At the HSE06 hybrid DFT level, EuF4Mg (Cmc21) shows an electronic band gap at the HSE06 level of 3.01 eV. According to HSE06 hybrid DFT, CoFeO4V (Imma) has an electronic band gap at the HSE06 level of 2.15 eV. According to HSE06 hybrid DFT, dilithium cuprate (Li2CuO2) (Immm) has an electronic band gap at the HSE06 level of 3.47 eV. According to HSE06 hybrid DFT, CrMn3O6 (Ia-3) has an electronic band gap at the HSE06 level of 2.07 eV.